Calculated properties

Task: estimate the r²SCAN + SOC result for orthorhombic MgO3S [Pnma].
Answer: r2SCAN gap with the coupling 5.53 eV

Q: What does r2SCAN give for orthorhombic F4LuRb [Pmma]?
A: The density is 5.23 g/cm³, the energy above competing phases is 32 meV/atom and the cohesive energy is 5.36 eV/atom.

Q: What does r2SCAN give for hexagonal AuBaIn [P-62m]?
A: The plasma frequency is 3.40 eV, the rms Fermi velocity is 4.58 ×10⁵ m/s, the resistivity times mean free path is 21.4 ×10⁻¹⁶ Ω m², the lowest plasma frequency is 3.26 eV, the highest plasma frequency is 3.66 eV and the resistivity times mean free path along best axis is 16.3 ×10⁻¹⁶ Ω m².

Task: estimate the r2SCAN result for orthorhombic ordered Ta1.5Nb0.5Co [Fmm2].
Answer: colour CIELAB (L*) 81, colour CIELAB (a*) 1, colour CIELAB (b*) 2 and colour CIELAB (C*) 3

Q: What does r2SCAN give for monoclinic F4HKOTe [P2_1]?
A: The mean on site force constant (K) is 39 N/m, the mean on site force constant (H) is 257 N/m, the mean on site force constant (Te) is 488 N/m, the mean on site force constant (O) is 426 N/m and the mean on site force constant (F) is 97 N/m.

Q: What does r2SCAN give for monoclinic As2MgPd6 [C2/m]?
A: The volume is 15.4 Å³/atom.

Q: What does r2SCAN give for hexagonal CuNd3S7Sn [P6_3] (remark: without LO-TO splitting)?
A: The highest zone-center phonon frequency is 384 cm-1.

Task: estimate the SG4 result for ZnSnTe2 [R-3m] (2 + 2 superlattice).
Answer: volume 26.2 Å³/atom

Q: What does r2SCAN give for CrTiVTe4 [Cm]?
A: The calculated band gap with spin-orbit coupling is 0.00 eV.

Task: estimate the PBEsol result for tetragonal Ag2SiTe4Zn [I-42m].
Answer: shear modulus (Hill average) 16.60 GPa, Young's modulus (Hill average) 44.87 GPa, elastic constant C11 62.57 GPa, elastic constant C12 41.74 GPa, elastic constant C13 44.11 GPa and elastic constant C33 67.92 GPa

Task: estimate the PBEsol result for In substituting for Mg (site 2 of 4) in Mg4Cd4Se5Te3 [Pm] (1 in 8).
Answer: substitution energy 2.07 eV

Task: estimate the r2SCAN result for tetragonal O4SrTe [I4_1/a].
Answer: field gradient Vzz (Sr) -0.94 ×10²¹ V/m², field gradient's asymmetry (Sr) 0.00, quadrupole coupling size (Sr) 6.96 MHz, highest NQR line (Sr) 1.16 MHz, field gradient Vzz (Te) 4.43 ×10²¹ V/m² and field gradient's asymmetry (Te) 0.00

Task: estimate the r²SCAN+rVV10 with HSE06 band edges result for a dysprosium atom occupying a cadmium lattice site (Dy_{Cd}) in monoclinic Cd3SSe2 [Cc] (Wyckoff position 4a at (0, 0.08, 0), chemical potentials most favourable to the defect).
Answer: formation energy with Fermi level at valence band top (charge +1) -0.25 eV and formation energy with Fermi level at valence band top (charge 0) 1.42 eV

Q: What does r²SCAN shifted to the HSE06 gap give for cubic AlO3Pu [Pm-3m]?
A: The refractive index at long wavelengths is 2.16, the electronic permittivity is 4.66, the refractive index at 589 nm is 2.27, the Abbe number is 7.3, the onset of direct absorption at 1 per μm is 2.80 eV and the calculated onset above band gap is 0.16 eV.

Task: estimate the r2SCAN result for tetragonal IrO6TaZn [P4_2nm].
Answer: bulk modulus 212 GPa

Task: estimate the BEEF-vdW result for ScZrP2 [P4/mmm].
Answer: lowest optical phonon at the zone centre (negative if imaginary) 133.7 cm⁻¹

Task: estimate the r2SCAN result for triclinic Co4FeNi7 [P-1] (remark: metallic, and in good metals electrons carry most of the heat).
Answer: bulk over shear modulus 2.07, longitudinal sound speed 6.24 km/s, transverse sound speed 3.38 km/s, mean sound speed 3.77 km/s, Debye temperature 510 K and minimum lattice thermal conductivity 1.5 W/(m K)

Task: estimate the r²SCAN+rVV10 result for amorphous Si52La25Zr23 oxide (remark: a learned potential made the glass; this method failed its lab check; its conductivities tend to be low).
Answer: Allen-Feldman thermal conductivity (100 K) 0.359 W/(m K), Allen-Feldman thermal conductivity (150 K) 0.482 W/(m K), Allen-Feldman thermal conductivity (200 K) 0.567 W/(m K), Allen-Feldman thermal conductivity (250 K) 0.628 W/(m K), Allen-Feldman thermal conductivity (400 K) 0.733 W/(m K) and Allen-Feldman thermal conductivity (500 K) 0.770 W/(m K)

Task: estimate the HSE06 result for orthorhombic C6H6NO5P [Fdd2].
Answer: calculated band gap 4.71 eV

Q: What does r2SCAN give for rhombohedral ordered YAs0.5P0.5 [R-3m]?
A: The resistivity times mean free path along worst axis is 99.8 ×10⁻¹⁶ Ω m².

Q: What does PBEsol give for MgPbSe2 [P4/mmm]?
A: The volume is 25.0 Å³/atom.

Task: estimate the r²SCAN with HSE06 band edges result for interstitial O in θ-Al2O3 [C2/m] (remark: further charges may be stable).
Answer: zero phonon line (electron capture at charge 0) 3.37 eV, relaxation energy (electron capture at charge 0) 3.01 eV, mean phonon energy (electron capture at charge 0) 94 meV, lower bound on the Huang Rhys factor (electron capture at charge 0) 31.9 and classical barrier to nonradiative capture (electron capture at charge 0) 0.01 eV

Q: What does r²SCAN+U give for MnNbO4 [C2/m] (at 600 K)?
A: The median free path (heat carriers) is 14 nm, the median speed (heat carriers) is 3.0 km/s and the median lifetime (heat carriers) is 3.9 ps.

Q: What does PBEsol give for PdAuSn8 [C222] (1 + 1 superlattice)?
A: The density of states within about 0.4 eV of the Fermi level is 0.398 states/eV per atom.